DFT results

AuCuF6 [P2_1/c] by DFT-r2SCAN => site-projected magnetic moment of Cu 0.94 μB, site-projected magnetic moment of Au -0.70 μB